[r2SCAN] Ta4Pd5Au [Cmmm]: volume of the unit cell (20 atoms) = 321.8 Å³, volume per atom = 16.09 Å³